First-principles data

NaYF₄ (Pmn2₁) by DFT-PBE => density 3.94 g/cm³, E_hull (compound itself excluded from the hull) 18 meV per atom, cohesive energy 5.32 eV atom⁻¹; vs expt.: NaYF4 (β, fluorite structure, Fm-3m): density 3.87 g/cm³ (298 K)
LaMn₂N₂ (I4/mmm) by DFT-r2SCAN => density 7.01 g/cm³, E_hull (compound itself excluded from the hull) 255 meV per atom, cohesive energy 4.66 eV atom⁻¹, DOS(E_F) 0.46 per eV per atom
Ag₂B₃AsS₈ (P-4) by DFT-r2SCAN => density 3.77 g/cm³, E_hull (compound itself excluded from the hull) 101 meV per atom, cohesive energy 3.87 eV atom⁻¹
La₄C (P31m) by DFT-r2SCAN => density 6.00 g/cm³, cohesive energy 4.73 eV atom⁻¹
KNaO (P4/nmm) by DFT-r2SCAN => density 2.68 g/cm³, E_hull (compound itself excluded from the hull) 2 meV per atom
CoO (P6₃/mmc) by r2SCAN+U => density 6.40 g/cm³, E_hull (compound itself excluded from the hull) 106 meV per atom; vs expt.: CoO (Fm-3m): density 6.46 g/cm³
PtAuSn₅Bi₂ (R3m) by DFT-r2SCAN => density 9.53 g/cm³, cohesive energy 3.44 eV atom⁻¹, DOS(E_F) 0.37 per eV per atom
CrNbVO₆ (P4₂nm) by DFT-r2SCAN => density 5.15 g/cm³, E_hull (compound itself excluded from the hull) 9 meV per atom, cohesive energy 6.19 eV atom⁻¹
NaLiZnCl₄ (Pna2₁) by r2SCAN+rVV10 => density 2.30 g/cm³, E_hull (compound itself excluded from the hull) 44 meV per atom, cohesive energy 3.18 eV atom⁻¹
AgBiO₂ (P2₁/m) by DFT-r2SCAN => density 8.08 g/cm³
Cd₃SnSe₅ (P1) by r2SCAN+rVV10 => density 5.55 g/cm³, E_hull (compound itself excluded from the hull) 35 meV per atom, cohesive energy 2.93 eV atom⁻¹
Hg3(BF4)F (C2) by optB86b-vdW => density 6.10 g/cm³